LiNbO3-type zinc metastannate, substitutional Al impurity at the Zn site, in the growth limit that most favours this defect by r²SCAN with HSE06 band edges (remark: further charges may be stable) → formation energy in the +1 charge state with the Fermi level at the valence band maximum -2.67 eV
BiIn2GaS6 (space group P2_1/m, No. 11), vacancy on the Ga sublattice, in the growth limit that most favours this defect by r²SCAN+rVV10 with HSE06 band edges (remark: further charges may be stable) → formation energy in the +3 charge state with the Fermi level at the valence band maximum -0.99 eV, formation energy in the +2 charge state with the Fermi level at the valence band maximum 0.14 eV, formation energy in the +1 charge state with the Fermi level at the valence band maximum 0.79 eV, formation energy in the 0 charge state with the Fermi level at the valence band maximum 2.41 eV, formation energy in the -1 charge state with the Fermi level at the valence band maximum 3.50 eV, formation energy in the -2 charge state with the Fermi level at the valence band maximum 5.24 eV